Simulation summary

Q: What does r2SCAN+rVV10 give for the (10-1) surface of AsS2 (P21) (ending in S over S and As2S2)?
A: The E_surf is 0.21 J m⁻².

Task: estimate the r2SCAN+rVV10 result for C5H4INO (Pna21, orthorhombic).
Answer: magnitude of e²qQ/h at the N site 3.97 MHz, maximum nitrogen nuclear quadrupole resonance (NQR) frequency 3.07 MHz, Vzz(I) 106 ×10²¹ V/m², asymmetry parameter of the electric field gradient at I 0.17, magnitude of e²qQ/h at the I site 1770 MHz and maximum iodine nuclear quadrupole resonance (NQR) frequency 528 MHz

Task: estimate the hybrid DFT (HSE06) result for the (110) MnSr2Ge2O7 surface (P-421m, tetragonal) (top layer a half layer of Mn, then 2 O, from the bulk band edges).
Answer: VBM depth below vacuum 5.39 eV

Q: What does r2SCAN+U+rVV10 give for WCl3 (P1, triclinic)?
A: The single-axis rms displacement u_rms (W, 0 K) is 0.034 Å and the single-axis rms displacement u_rms (Cl, 0 K) is 0.056 Å.